DFT results

DFT (r2SCAN) run on BaB₂O₄ (#148) finished: unit-cell volume (hexagonal axes, Z = 9) = 900.9 Å³, volume per atom = 14.30 Å³
PET-OMat-S (machine-learned potential) run on Hg3ZnSeTe3 (Cm) finished: unit cell volume (16 atoms) = 535.2 Å³
MACE-MPA-0 (machine-learned potential) run on Ni3Fe2Co (Cm) finished: volume of the conventional unit cell (12 atoms) = 136.1 Å³
DFT (r2SCAN) run on RbHfAsSe (#11) finished: conventional cell volume (Z = 2) = 218.6 Å³
r²SCAN+rVV10 run on Zr₄Ir₄Si₃Ge (#6) finished: volume of the unit cell = 193.3 Å³, number of formula units Z = 1
DFT (PBEsol) run on ZnLa₂N₂ (#139) finished: unit-cell volume = 175.0 Å³, number of atoms in the cell = 10
DFT (PBE) run on PdAsSe (#198) finished: cell volume V (12 atoms) = 235.8 Å³, volume per atom = 19.65 Å³
DFT (r2SCAN) run on CuScS₂ (#122) finished: unit cell volume = 333.9 Å³, number of atoms in the cell = 16, volume per atom = 20.87 Å³
DFT (PBEsol) run on CsScS₂O₈ (#164) finished: unit cell volume = 203.1 Å³, number of atoms in the cell = 12
rev-vdW-DF2 run on AgNb₂S₄ (#156) finished: unit cell volume (Z = 1) = 131.0 Å³, volume per atom = 18.71 Å³
DFT (r2SCAN) run on Hf4NiPd7Sn4 (P-43m) finished: volume of the unit cell (Z = 1) = 277.6 Å³
PET-OMat-S (machine-learned potential) run on La₂S₃ (#11) finished: volume of the conventional unit cell (10 atoms) = 272.2 Å³
DFT (r2SCAN) run on Ti₄CoIr (#65) finished: unit-cell volume (Z = 2) = 179.5 Å³
rev-vdW-DF2 run on Sr₂ZnSn₂OS₆ (#113) finished: unit cell volume = 593.8 Å³, number of atoms in the cell = 24
r²SCANh run on MgHgCd₂S₄ (#121) finished: unit cell volume = 394.9 Å³, number of formula units Z = 2
DFT (PBEsol) run on Fe₃Al₂Si₄ (#63) finished: cell volume V (36 atoms) = 438.1 Å³
DFT (r2SCAN) run on MgIrGa (Fdd2) finished: unit cell volume (24 atoms) = 356.9 Å³
PET-MAD-S 1.6 (machine-learned potential) run on CrTeO6 (P4mm) finished: unit-cell volume (Z = 1) = 103.0 Å³
HISS run on Nb₂Tl (#139) finished: volume of the unit cell = 116.1 Å³, number of atoms in the cell = 6
MACE-MPA-0 (machine-learned potential) run on HgAl₄P₄Te (#160) finished: conventional cell volume (hexagonal axes, 30 atoms) = 689.4 Å³
hybrid DFT (HSE06) run on La₄Zn₃W₃O₁₈ (#5) finished: volume of the conventional unit cell (Z = 4) = 1475 Å³
hybrid DFT (HSE06) run on SbTeI (#12) finished: conventional cell volume (12 atoms) = 461.2 Å³
r²SCAN+rVV10 run on MgC₂ (#136) finished: cell volume V (Z = 2) = 75.84 Å³
DFT (r2SCAN) run on V₂MoO₈ (#5) finished: unit cell volume (Z = 4) = 566.2 Å³, volume per atom = 12.87 Å³